Al₂Hf₃ZrC₂ (P3m1, no. 156)
functional: PET-OMAD-S (machine-learned potential)
lowest optical phonon at the zone centre (negative if imaginary): 52.41 cm⁻¹